DFT results

We ran r2SCAN+rVV10 with HSE06 band edges on a Ga monovacancy (VGa) in CuGa3As2Te2 (P-4m2) (1d (0, 0, 0.5), growth limit minimizing the defect's ΔHf) (remark: further charges may be stable) and found that its defect formation energy at the valence band maximum (q = -3) is 2.86 eV.
We ran r2SCAN + SOC on electron transport in Ag2SnGeS4 (Pmn2_1) and found that its Seebeck coefficient (1e+18 cm⁻³ doping, 300 K) is -600 μV/K, its Seebeck coefficient (1e+19 cm⁻³ doping, 300 K) is -404 μV/K, its Seebeck coefficient (1e+20 cm⁻³ doping, 300 K) is -226 μV/K and its Seebeck coefficient (1e+21 cm⁻³ doping, 300 K) is -90 μV/K.
When B1 CaPo is calculated with DFT-r2SCAN, the electronic contribution to the dielectric constant from r2SCAN is 6.80.
We ran r2SCAN+U shifted to the HSE06 gap on FeSb3(PO4)4 (Pm) and found that its calculated excess of the optical onset over the energy gap is 0.31 eV, its lowest photon energy with direct absorption coefficient α_dir ≥ 10 μm⁻¹ is 3.69 eV, its direct contribution to the absorption coefficient at 589 nm is 0.74 per μm and its ideal solar cell efficiency η (thickness L = 0.5 μm, direct absorption) is 14.4 %.